DFT results

At the r²SCAN+rVV10 level, NH4SnSO4F (space group P2_1/c) shows an energy above hull of 45 meV/atom, a cohesive energy of 4.01 eV/atom, a density of 3.09 g/cm³ and a formation energy with spin-orbit coupling of -1.262 eV/atom.

At the B3LYP level, Sr2Mg2SiGe (space group Pmc21) (on the lattice of Ba2Mg2SiGe) shows a calculated smallest direct gap of 0.906 eV and a median energy of the optical transitions of 2.926 eV.

According to r²SCAN, a (110) slab of nickel aluminum oxide NiAl2O4 (space group Imma) has a surface energy of 1.8 J/m².

According to r²SCAN, intermetallic Ce2Ir3Be (space group R-3m) has a resistivity times mean free path along worst axis of 26.4 ×10⁻¹⁶ Ω m² and a spin polarisation of current of -18 %.